Computed values

Task: estimate the r2SCAN result for HgUO4 (Cmmm).
Answer: volume of the conventional unit cell (Z = 2) 186.2 Å³

Task: estimate the r2SCAN result for double perovskite Sr₂SmNbO₆.
Answer: volume of the conventional unit cell 290.6 Å³ and number of atoms in the cell 20

Task: estimate the PBEsol result for HfWGe₂Si₂ (C2).
Answer: volume of the conventional unit cell (Z = 2) 183.8 Å³

Q: What does MACE-MPA-0 (machine-learned potential) give for magnesium metastannate (MgSnO₃) (R3m)?
A: The volume of the conventional unit cell (hexagonal axes, 15 atoms) is 205.7 Å³.

Q: What does rigid-ion Morse (force field) give for MgZnO₂ (Cmmm)?
A: The volume of the conventional unit cell is 198.1 Å³, the number of formula units Z is 4 and the volume per atom is 12.38 Å³.

Task: estimate the r²SCAN+rVV10 result for In₂TeS₅ (P1̄).
Answer: volume of the conventional unit cell 762.6 Å³, number of atoms in the cell 32 and volume per atom 23.83 Å³

Q: What does optPBE-vdW give for LaAgGa₂In (F222)?
A: The volume of the conventional unit cell is 452.1 Å³ and the number of formula units Z is 4.

Q: What does LDA give for WSiC₂ (P6₃mc)?
A: The volume of the conventional unit cell is 90.43 Å³ and the number of formula units Z is 2.

Q: What does r2SCAN give for Ca₂Y₂Au₃ (R3̄m)?
A: The volume of the conventional unit cell (hexagonal axes, 21 atoms) is 550.0 Å³.

Q: What does rVV10 give for Na₂In₂SiS₆ (Cc)?
A: The volume of the conventional unit cell (44 atoms) is 1102 Å³.

Q: What does r2SCAN give for Pt₃AlO₂ (P3̄m1)?
A: The volume of the conventional unit cell is 144.5 Å³ and the number of atoms in the cell is 12.

Q: What does PBE give for Zr₃TaC₄ (Pm3̄m)?
A: The volume of the conventional unit cell is 99.68 Å³ and the number of formula units Z is 1.